* titanium rhenium boride (Ti2ReB2) (P4/mbm), electron transport: r2SCAN + SOC (remark: The undoped crystal's own electrons and holes change the coefficient by 10 μV/K or more up to 10²¹ per cm³ at 300 K, up to 10²¹ at 600 K and up to 10²¹ at 900 K, and the second set's often at heavier doping and lower temperature too. Those values, of which some even have their sign reversed, hang on the overlap, and on giving electrons and holes the same relaxation time. r2SCAN can close a real gap. HSE06 gives these bands no gap) highest power factor over relaxation time (300 K) 0.0029 ×10¹⁰ W/(m K² s)
* Mg7SiN6 (Ibam), free holes: r2SCAN + SOC highest power factor over relaxation time (with a coefficient of at least 100 microvolt per K, 300 K) 4.7 ×10¹⁰ W/(m K² s)
* rubidium lanthanum sulfide (RbLaS2) (R-3m), free holes: HSE06 + SOC highest power factor over relaxation time (300 K) 18 ×10¹⁰ W/(m K² s), highest power factor over relaxation time (600 K) 37 ×10¹⁰ W/(m K² s), highest power factor over relaxation time (900 K) 49 ×10¹⁰ W/(m K² s)
* mercury zinc telluride (Hg2ZnTe3) (Cc), free holes: HSE06 + SOC highest power factor over relaxation time (300 K) 4.7 ×10¹⁰ W/(m K² s), highest power factor over relaxation time (600 K) 14 ×10¹⁰ W/(m K² s), highest power factor over relaxation time (900 K) 26 ×10¹⁰ W/(m K² s)
* Nd(OH)2Cl (P21/m), electrons: hybrid DFT (HSE06) highest power factor over relaxation time (300 K) 4.0 ×10¹⁰ W/(m K² s), highest power factor over relaxation time (600 K) 12 ×10¹⁰ W/(m K² s), highest power factor over relaxation time (900 K) 23 ×10¹⁰ W/(m K² s)
* indium molybdenum oxide (In6MoO12) (R-3), free holes: HSE06 + SOC (remark: The holes are so heavy that they may hop rather than move in bands, which the calculation assumes) highest power factor over relaxation time (300 K) 13 ×10¹⁰ W/(m K² s), highest power factor over relaxation time (600 K) 17 ×10¹⁰ W/(m K² s), highest power factor over relaxation time (900 K) 19 ×10¹⁰ W/(m K² s)
* tetragonal CdAg2I4 (I-42m), electron transport: HSE06 + SOC highest power factor over relaxation time (300 K) 2.1 ×10¹⁰ W/(m K² s), highest power factor over relaxation time (600 K) 5.6 ×10¹⁰ W/(m K² s), highest power factor over relaxation time (900 K) 9.8 ×10¹⁰ W/(m K² s)
* low-temperature WLa2O6, free holes: r2SCAN + SOC (remark: The holes are so heavy that they may hop rather than move in bands, which the calculation assumes) highest power factor over relaxation time (300 K) 4.5 ×10¹⁰ W/(m K² s), highest power factor over relaxation time (600 K) 4.5 ×10¹⁰ W/(m K² s), highest power factor over relaxation time (900 K) 4.8 ×10¹⁰ W/(m K² s)
* Al5P3Se3 (Pmm2), electron transport: HSE06 + SOC highest power factor over relaxation time (with a coefficient of at least 100 microvolt per K, 300 K) 4.8 ×10¹⁰ W/(m K² s), highest power factor over relaxation time (with a coefficient of at least 100 microvolt per K, 600 K) 19 ×10¹⁰ W/(m K² s)
* Ag2HgGeSe3S (Cm), holes: r2SCAN + SOC (remark: The undoped crystal's own electrons and holes change the coefficient by 10 μV/K or more up to 10¹⁹ per cm³ at 600 K and up to 10²⁰ at 900 K, and the second set's often at heavier doping and lower temperature too. Those values, of which some even have their sign reversed, hang on the gap, and on giving electrons and holes the same relaxation time. r2SCAN usually makes a gap too narrow. HSE06 gives these bands a gap of 0.82 eV) highest power factor over relaxation time (with a coefficient of at least 100 microvolt per K, 300 K) 11 ×10¹⁰ W/(m K² s)
* Ca-Ag-Bi compound CaAgBi (P63mc), electron transport: HSE06 + SOC highest power factor over relaxation time (with a coefficient of at least 100 microvolt per K, 600 K) 49 ×10¹⁰ W/(m K² s)
* RuIn3 (P42/mnm), holes: HSE06 + SOC highest power factor over relaxation time (with a coefficient of at least 100 microvolt per K, 300 K) 9.1 ×10¹⁰ W/(m K² s), highest power factor over relaxation time (with a coefficient of at least 100 microvolt per K, 600 K) 30 ×10¹⁰ W/(m K² s)